Compound, Space group, Theory, Result
Ti2MoSn, P4/mmm, r2SCAN, ε_2 at 0.5 eV excluding the intraband (Drude) term 44; ε_2 at 0.75 eV excluding the intraband (Drude) term 32; ε_2 at 1 eV excluding the intraband (Drude) term 33; ε_2 at 1.25 eV excluding the intraband (Drude) term 35; ε_2 at 1.5 eV excluding the intraband (Drude) term 27; ε_2 at 2 eV excluding the intraband (Drude) term 27
Mg2NiP, Amm2, r2SCAN, average volume per atom 16.1 Å3/atom